Simulation summary

Crystal, Symmetry, Theory, Result
K2Cu4O3, I4/mmm, r2SCAN+U, volume of the unit cell (72 atoms) 1214 Å³
C15H10N2OS, P-1, r2SCAN+rVV10, volume of the unit cell 613.1 Å³; number of formula units Z 2
HfMnAu4, C2/m, optPBE-vdW, volume of the unit cell (Z = 2) 217.6 Å³; volume per atom 18.13 Å³
KLi2Sb, Fm-3m, r2SCAN+D3(BJ), volume of the unit cell 359.4 Å³; number of formula units Z 4; volume per atom 22.46 Å³
CaPdZn6, P4/mmm, PBEsol, volume of the unit cell 141.6 Å³; number of formula units Z 1
ScZrRuIr, F-43m, r²SCAN, volume of the unit cell (Z = 4) 271.6 Å³
Ba2AuP, R3m, WC, "volume of the unit cell (hexagonal axes, 12 atoms) 409.1 Å³; volume per atom 34.09 Å³"
TiTaNb2, Fm-3m, LDA, volume of the unit cell 267.9 Å³; number of formula units Z 4
MgCd5O6, P31m, SevenNet-l3i5 (machine-learned potential), volume of the unit cell (12 atoms) 194.6 Å³
LaY2Pd2AgIn3, Amm2, r²SCAN, volume of the unit cell 414.9 Å³; number of formula units Z 2
BiP3S2Te4, R3m, HSE06+D3(BJ), volume of the unit cell (hexagonal axes) 689.9 Å³; number of formula units Z 3; volume per atom 23.00 Å³
KSm2NiO5, Pnma, r2SCAN+U, volume of the unit cell (Z = 4) 504.0 Å³
Ca(OH)2, P-3m1, "MACE-MPA-0 (a learned potential that was trained on PBE), at its own relaxed structure and not DFT's", volume of the unit cell 57.65 Å³; number of atoms in the cell 5; volume per atom 11.53 Å³
K8LiTe, P3m1, r²SCAN, volume of the unit cell (Z = 1) 633.2 Å³
MoO3, Pbcm, r²SCAN, volume of the unit cell 227.4 Å³; number of atoms in the cell 16
ScMoReC3, P6_3mc, r²SCAN, volume of the unit cell 127.1 Å³; number of formula units Z 2; volume per atom 10.59 Å³
Fe3Ni4, I4/mmm, r²SCAN, volume of the unit cell 155.1 Å³; number of formula units Z 2; volume per atom 11.08 Å³
Mg3Rh5B2, P4/mbm, PBE, volume of the unit cell (Z = 2) 266.2 Å³
Ca2YN2, C2/m, PBEsol, volume of the unit cell (10 atoms) 194.0 Å³
YMoO4, I4_1/amd, PBEsol, volume of the unit cell (Z = 4) 337.4 Å³
Hf2MnNi2, Immm, PET-OMat-S (machine-learned potential), volume of the unit cell (10 atoms) 154.0 Å³; volume per atom 15.40 Å³
Al5P2As3, R3m, GFN1-xTB (tight binding), "volume of the unit cell (hexagonal axes, 30 atoms) 644.7 Å³"
VSO4, Cmcm, r²SCAN, volume of the unit cell 274.6 Å³; number of formula units Z 4
pyrochlore La2Hf2O7, -, LDA, volume of the unit cell (Z = 8) 1199 Å³; volume per atom 13.62 Å³
V4Zr, I4/m, PBEsol, volume of the unit cell 147.8 Å³; number of formula units Z 2
NaBiS2, P4/mmm, SevenNet-l3i5 (machine-learned potential), volume of the unit cell (4 atoms) 93.24 Å³
BiVO4, Cmmm, SevenNet-l3i5 (machine-learned potential), volume of the unit cell 155.1 Å³; number of atoms in the cell 12; volume per atom 12.93 Å³
BaPd2Ge2, I4/mmm, PBEsol, volume of the unit cell (Z = 2) 211.8 Å³; volume per atom 21.18 Å³
Ca3MoO6, P2_1/c, r²SCAN, volume of the unit cell (Z = 2) 255.4 Å³
BaCu2O4, I4_1/a, r²SCAN, volume of the unit cell 371.8 Å³; number of formula units Z 4
AuAgZn2, Fm-3m, PBE, volume of the unit cell 257.6 Å³; number of atoms in the cell 16
Pt5Se6Te4, P-3m1, rVV10, volume of the unit cell 352.8 Å³; number of formula units Z 1; volume per atom 23.52 Å³